First-principles data

Formula	Space group	Functional	Result
Sr2PtAuN	P4/mmm	DFT-r2SCAN	Pt 5d electron count per atom (filled states) 8.6; barycentre of the filled part of the Pt 5d band referenced to the Fermi energy -4.06 eV; Au 5d electron count per atom (filled states) 9.9; barycentre of the filled part of the Au 5d band referenced to the Fermi energy -4.68 eV; N 2p electron count per atom (filled states) 4.4; barycentre of the filled part of the N 2p band referenced to the Fermi energy -4.71 eV
KBa2ReN4	P21	DFT-r2SCAN	N 2p electron count per atom (filled states) 4.3; centroid of the occupied N 2p PDOS (E_VBM = 0) -1.71 eV
tetragonal ZnRh4La2Si3	P-4m2, No. 115	DFT-r2SCAN	La 5d electron count per atom (filled states) 2.2; barycentre of the filled part of the La 5d band referenced to the Fermi energy -2.88 eV; La 4f electron count per atom (filled states) 0.2; barycentre of the filled part of the La 4f band referenced to the Fermi energy -2.09 eV; Rh 4d electron count per atom (filled states) 8.4; barycentre of the filled part of the Rh 4d band referenced to the Fermi energy -2.96 eV
Ba2Pt3Si5	Ibam	DFT-r2SCAN	Ba 5p electron count per atom (filled states) 6.0; barycentre of the filled part of the Ba 5p band referenced to the Fermi energy -12.93 eV; Pt 5d electron count per atom (filled states) 9.0; barycentre of the filled part of the Pt 5d band referenced to the Fermi energy -3.93 eV; Si 3p electron count per atom (filled states) 3.0; barycentre of the filled part of the Si 3p band referenced to the Fermi energy -3.64 eV
orthorhombic ZnTb2BaO5	Pnma, No. 62	DFT-r2SCAN	Ba 5p electron count per atom (filled states) 5.9; centroid of the occupied Ba 5p PDOS (E_VBM = 0) -11.42 eV; Tb 5d electron count per atom (filled states) 1.3; centroid of the occupied Tb 5d PDOS (E_VBM = 0) -2.83 eV; Zn 3d electron count per atom (filled states) 9.9; centroid of the occupied Zn 3d PDOS (E_VBM = 0) -5.11 eV
Rb3Y2SbTe6	C2/m	r2SCAN+rVV10	Rb 4p electron count per atom (filled states) 6.0; centroid of the occupied Rb 4p PDOS (E_VBM = 0) -11.13 eV; Y 4d electron count per atom (filled states) 1.8; Sb 5s electron count per atom (filled states) 2.0; centroid of the occupied Sb 5s PDOS (E_VBM = 0) -8.16 eV; Sb 5p electron count per atom (filled states) 2.5
rhombohedral ZnNi2CoSc4	R-3m, No. 166	DFT-r2SCAN	Sc 3d electron count per atom (filled states) 2.0; barycentre of the filled part of the Sc 3d band referenced to the Fermi energy -1.97 eV; Co 3d electron count per atom (filled states) 7.9; barycentre of the filled part of the Co 3d band referenced to the Fermi energy -2.10 eV; Ni 3d electron count per atom (filled states) 8.8; barycentre of the filled part of the Ni 3d band referenced to the Fermi energy -2.26 eV
Sr2Pd3	Immm	DFT-r2SCAN	Pd 4d electron count per atom (filled states) 9.6; barycentre of the filled part of the Pd 4d band referenced to the Fermi energy -2.59 eV